First-principles data

Crystal & Space group & Case & Functional & Result \\
\hline
Mg2PN3 & Cmc21 & - & a fit to the RPA's screening (on r2SCAN's bands) & inverse range of the screening 1.40 Å⁻¹ \\
tetragonal AuV$_8$ & I4/mmm, #139 & (001) in-plane biaxial strain of +1% & DFT (PBEsol) & lowest optical phonon at the zone centre (negative if imaginary) 111.6 cm⁻¹ \\